Simulation summary

Within GGA-PBEsol, B1 ScP is found to have a unit cell volume (Z = 4) of 145.0 Å³. LiCa₂ReO₆ [No. 225] was studied in GGA-PBE, where its unit cell volume equals 462.3 Å³ and its number of formula units Z equals 4. CH₅BN₂S [No. 62] was studied in r2SCAN+rVV10, where its unit cell volume equals 416.8 Å³ and its number of formula units Z equals 4. Within r2SCAN+rVV10, beta-Ag₃VO₄ is found to have a unit cell volume (16 atoms) of 238.6 Å³. Within r2SCAN meta-GGA, Nd₃AuO [No. 63] is found to have a unit cell volume of 474.6 Å³ and a number of formula units Z of 4. BiGaO2S [P4mm] was studied in r2SCAN meta-GGA, where its unit cell volume equals 80.70 Å³ and its number of formula units Z equals 1. Within r2SCAN meta-GGA, RhZr₄Te₈ [No. 164] is found to have a unit cell volume (Z = 1) of 364.1 Å³ and a volume per atom of 28.01 Å³. CeCu2Si2 [I4/mmm] was studied in GGA-PBEsol, where its unit cell volume equals 157.9 Å³ and its number of formula units Z equals 2.